Calculated properties

r²SCAN predicts that CsCl-type CoSi in Pm-3m, no. 221 (absolute temperature 600 K) (remark: These force constants put the top of the spectrum at 397 cm⁻¹, where frozen waves give 421, so the fit is doubtful) has a cubic forces at classical thermal displacements percent of harmonic of 28, a four phonon percent of heat carrying phonons scattering of 13 and a tunnelling percent of conductivity of 3. r²SCAN predicts that Tm2Sn2O7 in Fd-3m, no. 227 (absolute temperature 300 K) has a cubic forces at classical thermal displacements percent of harmonic of 13, a four phonon percent of heat carrying phonons scattering of 19 and a tunnelling percent of conductivity of 22. r²SCAN gives monoclinic SiP2O7 (absolute temperature 600 K) a cubic forces at classical thermal displacements percent of harmonic of 16, a four phonon percent of heat carrying phonons scattering of 17 and a tunnelling percent of conductivity of 27. r2SCAN+U gives BiCrO3 in C2/c (at 600 K) a cubic forces at classical thermal displacements percent of harmonic of 20, a four phonon percent of heat carrying phonons scattering of 20 and a tunnelling percent of conductivity of 33. r2SCAN+U gives CoSO4 in Pnma, no. 62 (absolute temperature 600 K) a cubic forces at classical thermal displacements percent of harmonic of 18, a four phonon percent of heat carrying phonons scattering of 22 and a tunnelling percent of conductivity of 33. r²SCAN gives Al2CO in I-42d (at 300 K) a cubic forces at classical thermal displacements percent of harmonic of 13, a four phonon percent of heat carrying phonons scattering of 6 and a tunnelling percent of conductivity of 2. r2SCAN+rVV10 gives K3Ba2US6 in C2/m (at 300 K) a cubic forces at classical thermal displacements percent of harmonic of 20, a four phonon percent of heat carrying phonons scattering of 19 and a tunnelling percent of conductivity of 8. r2SCAN+U predicts that dolomite-type CaCo(CO3)2 (absolute temperature 300 K) has a cubic forces at classical thermal displacements percent of harmonic of 13, a four phonon percent of heat carrying phonons scattering of 11 and a tunnelling percent of conductivity of 6. r²SCAN predicts that Mg2ZnN2 in C2/m, no. 12 (absolute temperature 600 K) has a cubic forces at classical thermal displacements percent of harmonic of 23, a four phonon percent of heat carrying phonons scattering of 16 and a tunnelling percent of conductivity of 14. r2SCAN+rVV10 predicts that LaY2ScSe6 in R3, no. 146 (absolute temperature 300 K) has a cubic forces at classical thermal displacements percent of harmonic of 20, a four phonon percent of heat carrying phonons scattering of 9 and a tunnelling percent of conductivity of 12. r2SCAN+rVV10 gives paraelectric SbSI (absolute temperature 300 K) a cubic forces at classical thermal displacements percent of harmonic of 17, a four phonon percent of heat carrying phonons scattering of 14 and a tunnelling percent of conductivity of 7. r²SCAN predicts that Li2CdGeS4 in Pmn21 (at 300 K) has a cubic forces at classical thermal displacements percent of harmonic of 21, a four phonon percent of heat carrying phonons scattering of 10 and a tunnelling percent of conductivity of 2.